Computed values

compound; symmetry; functional; theoretical min. direct gap [eV]; theoretical band-gap energy (incl. SOC) [eV]; theoretical lowest direct bandgap including spin-orbit interaction [eV]
Sn2Ni2TaSc; Pmn2_1; HSE06; 0.55; 0.44; 0.53
GaTlLi2O4; I-42m; HSE06; 2.59; 2.60; 2.60